{"compound": "La4CoAg", "space_group": "C2/c", "method": "DFT-r2SCAN", "main component Vzz of the EFG tensor at Co [×10²¹ V/m²]": -7.01, "Co quadrupolar asymmetry parameter ηQ": 0.99, "absolute value of the nuclear quadrupole coupling constant of cobalt [MHz]": 71.2, "highest NQR transition frequency for Co [MHz]": 13.6, "main component Vzz of the EFG tensor at Ag [×10²¹ V/m²]": -2.90, "Ag quadrupolar asymmetry parameter ηQ": 0.79}
{"compound": "(NH₄)₂Fe(SO₄)₂·6H₂O", "space_group": "P2₁/c", "method": "r2SCAN+U+rVV10", "main component Vzz of the EFG tensor at N [×10²¹ V/m²]": 0.51, "N quadrupolar asymmetry parameter ηQ": 0.58, "absolute value of the nuclear quadrupole coupling constant of nitrogen [MHz]": 0.253, "highest NQR transition frequency for N [MHz]": 0.226, "main component Vzz of the EFG tensor at Fe [×10²¹ V/m²]": 19.3, "Fe quadrupolar asymmetry parameter ηQ": 0.27}
{"compound": "SrMgAu₂Ga", "space_group": "I-4m2", "method": "DFT-r2SCAN", "main component Vzz of the EFG tensor at Sr [×10²¹ V/m²]": 4.54, "Sr quadrupolar asymmetry parameter ηQ": 0.00, "absolute value of the nuclear quadrupole coupling constant of strontium [MHz]": 33.5, "highest NQR transition frequency for Sr [MHz]": 5.58, "main component Vzz of the EFG tensor at Mg [×10²¹ V/m²]": 0.07, "Mg quadrupolar asymmetry parameter ηQ": 0.00}
{"compound": "MnPd3Zn", "space_group": "Cmcm", "method": "DFT-r2SCAN", "main component Vzz of the EFG tensor at Mn [×10²¹ V/m²]": -1.12, "Mn quadrupolar asymmetry parameter ηQ": 0.23, "absolute value of the nuclear quadrupole coupling constant of manganese [MHz]": 8.92, "highest NQR transition frequency for Mn [MHz]": 2.65, "main component Vzz of the EFG tensor at Zn [×10²¹ V/m²]": -1.11, "Zn quadrupolar asymmetry parameter ηQ": 0.26}
{"compound": "ZnPdPt₂O₆", "space_group": "Cmmm", "method": "DFT-r2SCAN", "main component Vzz of the EFG tensor at Zn [×10²¹ V/m²]": 5.70, "Zn quadrupolar asymmetry parameter ηQ": 0.46, "absolute value of the nuclear quadrupole coupling constant of zinc [MHz]": 16.8, "highest NQR transition frequency for Zn [MHz]": 4.86}
{"compound": "Pd₂InTe", "space_group": "P2₁/c", "method": "DFT-r2SCAN", "main component Vzz of the EFG tensor at In [×10²¹ V/m²]": 8.90, "In quadrupolar asymmetry parameter ηQ": 0.25, "absolute value of the nuclear quadrupole coupling constant of indium [MHz]": 166, "highest NQR transition frequency for In [MHz]": 27.6, "main component Vzz of the EFG tensor at Te [×10²¹ V/m²]": 15.7, "Te quadrupolar asymmetry parameter ηQ": 0.25}
{"compound": "β-HfNBr", "space_group": "R-3m", "method": "r2SCAN+rVV10", "main component Vzz of the EFG tensor at Hf [×10²¹ V/m²]": 10.5, "Hf quadrupolar asymmetry parameter ηQ": 0.00, "absolute value of the nuclear quadrupole coupling constant of hafnium [MHz]": 857, "highest NQR transition frequency for Hf [MHz]": 184, "main component Vzz of the EFG tensor at N [×10²¹ V/m²]": -0.94, "N quadrupolar asymmetry parameter ηQ": 0.00}
{"compound": "C₁₂H₂₂IPSi", "space_group": "P2₁", "method": "r2SCAN+rVV10", "main component Vzz of the EFG tensor at Si [×10²¹ V/m²]": 1.95, "Si quadrupolar asymmetry parameter ηQ": 0.39, "main component Vzz of the EFG tensor at P [×10²¹ V/m²]": 0.73, "P quadrupolar asymmetry parameter ηQ": 0.85, "main component Vzz of the EFG tensor at I [×10²¹ V/m²]": -2.64, "I quadrupolar asymmetry parameter ηQ": 0.29}